## KNaTeO3 (space group P-3)
r²SCAN results
total magnetic moment per atom: 0.00 μ_B/atom

## MgPt4Cd2Zn (space group P4/mmm)
r²SCAN results
total magnetic moment per atom: 0.00 μ_B/atom

## TlBiMo2O8 (space group Ima2)
r²SCAN results
total magnetic moment per atom: 0.00 μ_B/atom

## Th2Re3Tc (space group P63/mmc)
r²SCAN results
total magnetic moment per atom: 0.00 μ_B/atom

## CsRbAu2 (space group I-42d)
PBE results
total magnetic moment per atom: 0.00 μ_B/atom

## lithium cesium sulfate (space group P31c)
r²SCAN results
total magnetic moment per atom: 0.00 μ_B/atom

## perovskite KVF3 (space group Pm-3m)
r²SCAN results
remark: not the ground state
total magnetic moment per atom: 0.60 μ_B/atom

## RbTaO2(OH)2 (space group Pnma)
r²SCAN results
total magnetic moment per atom: 0.00 μ_B/atom

## Rb2CrSe2 (space group Ibam)
r²SCAN results
total magnetic moment per atom: 0.00 μ_B/atom

## Zr4Al3 (space group P6/mmm)
PBE results
total magnetic moment per atom: 0.00 μ_B/atom

## BaLa4Sb2 (space group P4/mmm)
PBE results
total magnetic moment per atom: 0.00 μ_B/atom

## K2LaIrO6 (space group Fm-3m)
r²SCAN results
total magnetic moment per atom: 0.00 μ_B/atom

## Na4NbO4Cl (space group P-1)
PBE results
total magnetic moment per atom: 0.00 μ_B/atom

## FeWO4Br (space group Imm2)
r²SCAN+U+rVV10 results
total magnetic moment per atom: 0.00 μ_B/atom

## WS4 (space group Cm)
r²SCAN+rVV10 results
total magnetic moment per atom: 0.00 μ_B/atom

## Ni3Ge (space group Pm-3m), on the lattice of Ni3Sn
LDA+SOC results
total magnetic moment per atom: 0.00 μ_B/atom

## Y12Co5Cu2 (space group Imm2)
r²SCAN results
total magnetic moment per atom: 0.15 μ_B/atom

## NaSb(BO3)2 (space group R-3c)
r²SCAN results
total magnetic moment per atom: 0.00 μ_B/atom

## Ba4Fe3ZrO12 (space group Im-3)
PBE results
total magnetic moment per atom: 0.60 μ_B/atom

## Hf4CN3 (space group Pm-3m)
r²SCAN results
total magnetic moment per atom: 0.00 μ_B/atom

## TlLa2Cl7 (space group R3)
HSE06 results
total magnetic moment per atom: 0.00 μ_B/atom

## BiSbSe2S (space group P3m1)
r²SCAN+rVV10 results
total magnetic moment per atom: 0.00 μ_B/atom

## Li2YZn2As2 (space group R-3m)
r²SCAN results
total magnetic moment per atom: 0.00 μ_B/atom

## Li2SrGe (space group Pmmn)
r²SCAN results
total magnetic moment per atom: 0.00 μ_B/atom

## Ni7Ga (space group Fm-3m)
PBE results
total magnetic moment per atom: 0.40 μ_B/atom

## Ag3PO4 (space group C2)
r²SCAN results
total magnetic moment per atom: 0.00 μ_B/atom

## Tl3GaS3 (space group Cmc21)
optB86b-vdW results
total magnetic moment per atom: 0.00 μ_B/atom

## RbLaSe2 (space group R-3m)
r²SCAN+rVV10 results
total magnetic moment per atom: 0.00 μ_B/atom

## KMn2InTe4 (space group I-42m)
r²SCAN+rVV10 results
total magnetic moment per atom: 0.00 μ_B/atom

## CsBO(OH)2 (space group Cmm2)
r²SCAN results
total magnetic moment per atom: 0.00 μ_B/atom

## α-pentalithium gallate
HSE06 results
total magnetic moment per atom: 0.00 μ_B/atom

## Cs4PdSn4 (space group P3)
r²SCAN results
total magnetic moment per atom: 0.00 μ_B/atom